First-principles data

- FeSbSe (No. 14), substitutional Cl impurity at the Se site, in the growth that favours it most: r2SCAN with HSE06 band edges formation energy with Fermi level in mid gap 1.26 eV
- intermetallic Sn₅Bi (No. 191): DFT-r2SCAN states at the Fermi level per eV per atom of its element (Sn 5s) 0.078, states at the Fermi level per eV per atom of its element (Sn 5p) 0.35, states at the Fermi level per eV per atom of its element (Bi 6s) 0.040, states at the Fermi level per eV per atom of its element (Bi 6p) 0.34
- Al₄STe₅ (No. 8): DFT-HSE06 theoretical band gap 2.21 eV
- KTa0.25Nb0.75O3/Ba0.5Sr0.5Sn0.25Ti0.75O3 on Ba0.5Sr0.5Sn0.25Ti0.75O3(001): a dielectric-dependent hybrid with spin–orbit coupling hole barrier from the first layer into the second -0.002 eV, theoretical first layer's gap 3.036 eV, theoretical second layer's gap 3.589 eV
- intermetallic MnFe₁₄Ir (No. 65): DFT-r2SCAN site moments (Mn) 3.46 μB, site moments (Ir) 0.71 μB
- LaRu4P12 (Im-3): RPBE elastic constant C33 279 GPa, elastic constant C44 101 GPa, elastic constant C66 101 GPa
- ScInSe₃ (scandium indium selenide) (No. 160): r2SCAN+rVV10 (remark: doubtful: it includes the strain energy of another functional's geometry) formation energy -1.30 eV/atom
- intermetallic Au₅Zn₅Al₂ (No. 166): DFT-r2SCAN unscreened plasma energy of free electrons 6.98 eV, least unscreened plasma energy over polarisations 5.57 eV, lowest plasmon 12.33 eV, plasmonic quality −ε1/ε2 at 633 nm 0.80, sunlight absorbed by an opaque piece 23 %, daylight through a 10 nm film 17 %
- La₄NbN₅ (lanthanum niobium nitride) (No. 79): DFT-r2SCAN states at the Fermi level per eV per atom of its element (La 5d) 0.56, states at the Fermi level per eV per atom of its element (La 4f) 0.080, states at the Fermi level per eV per atom of its element (Nb 4d) 0.28, states at the Fermi level per eV per atom of its element (N 2p) 0.064
- monoclinic ZrO2 (P21/c): DFT-r2SCAN Frohlich mass (hole) 3.2 m_e, Frohlich mass (electron) 2.2 m_e
- AsSb (100) (No. 12): r2SCAN+rVV10 surface energy 0.25 J/m2
- C₁₈H₁₄O (No. 2): r2SCAN+rVV10 energy above hull 183 meV/atom, cohesive energy 5.31 eV/atom, density 1.33 g/cm³
- orthorhombic Ca₂Si, substitutional Y impurity at the Ca site, site 4c at 0.15 0.25 0.58, in the growth that favours it most: r2SCAN with HSE06 band edges (remark: further charges may be stable) formation energy with Fermi level in mid gap -0.04 eV
- Al₄As₃Sb (No. 215), substitutional C impurity at the As site: DFT-HSE06 transition level above valence band (0/-1) 0.08 eV, transition level below conduction band (0/-1) 1.28 eV
- CN₂OSn₂ (No. 56), substitutional F impurity at the O site: r2SCAN with HSE06 band edges transition level above valence band (+1/-1) 1.80 eV
- intermetallic Sc₃MgFe (No. 51): DFT-r2SCAN states at the Fermi level per eV per atom of its element (Sc 3d) 0.80, states at the Fermi level per eV per atom of its element (Fe 3d) 0.53
- RbCuS4 (P212121): DFT-r2SCAN volume 24.6 Å³/atom
- C₁₆H₁₄O₆Zn (No. 4): r2SCAN+rVV10 hole mass (along a) 7.1 m_e, hole mass (along b) 20 m_e
- Ca₂InTaO₆ (calcium indium tantalum oxide) (No. 14): DFT-r2SCAN theoretical least direct gap 4.79 eV, theoretical band gap with spin-orbit coupling 4.59 eV
- CSi₂W₂Y₂ (No. 12): DFT-r2SCAN absorption of a small sphere in water (400 to 700 nm) 14 μm²/μm³, absorption of a small sphere in water (700 to 1350 nm) 5.4 μm²/μm³
- LuTaB4 (Immm): DFT-r2SCAN colour CIELAB (L*) 77, colour CIELAB (a*) 2, colour CIELAB (b*) 4, colour CIELAB (C*) 5
- O₈S₂TlY (No. 12): DFT-r2SCAN electron mass (along b) 0.58 m_e, electron mass (at 19° from [101]) 0.70 m_e, electron mass (at 15° from [10−1]) 1.1 m_e
- TmZnGa (P63/mmc): DFT-r2SCAN volume 19.1 Å³/atom
- SrAu3Sn3 (Pmmn): DFT-r2SCAN formation energy -0.43 eV/atom
- CuGeAsS (R3m), electrons: r2SCAN with spin–orbit coupling (remark: The undoped crystal's own electrons and holes change the coefficient by 10 μV/K or more up to 10¹⁹ per cm³ at 300 K, up to 10²⁰ at 600 K and up to 10²⁰ at 900 K, and the second set's often at heavier doping and lower temperature too. Those values hang on the overlap, and on giving electrons and holes the same relaxation time. r2SCAN can close a real gap. HSE06 gives these bands a gap of 0.40 eV) Seebeck coefficient at 900 K (doping 1e+18 per cm³) -82 μV/K, Seebeck coefficient at 900 K (doping 1e+19 per cm³) -85 μV/K, Seebeck coefficient at 900 K (doping 1e+20 per cm³) -112 μV/K, Seebeck coefficient at 900 K (doping 1e+21 per cm³) -81 μV/K
- CoTaTe2 (P3m1), at 300 K: r2SCAN+rVV10 median speed (heat carriers along the best direction) 1.9 km/s, median lifetime (heat carriers along the best direction) 28 ps
- Ni₁₅CuGe₄ (nickel copper germanide) (No. 123): DFT-r2SCAN resistivity times mean free path along worst axis 43.3 ×10⁻¹⁶ Ω m², spin polarisation of current 11 %
- intermetallic CrGa₄ (211) (No. 229), CrGa₂ termination above 2 Ga: DFT-r2SCAN work function 4.19 eV
- Sc2Te3 (P-31c): r2SCAN+rVV10 and r2SCAN hole Frohlich coupling 0.419, hole polaron binding 12 meV, hole polaron mass 0.28 m_e, mean longitudinal polar phonon 30 meV
- alpha-Pt₁₂Si₅: DFT-r2SCAN electrons per atom (filled shells, Pt 5d) 9.0, band centre from the Fermi level (filled shells, Pt 5d) -3.89 eV, electrons per atom (filled shells, Si 3p) 2.8, band centre from the Fermi level (filled shells, Si 3p) -5.49 eV
- ScTa4Ru5 (P4/mmm): DFT-r2SCAN net spin moment (with spin-orbit coupling) 1.36 μB per formula unit
- intermetallic PdCd₂Au (No. 69): r2SCAN+SOC density of states within about 0.4 eV of the Fermi level 0.332 states/eV per atom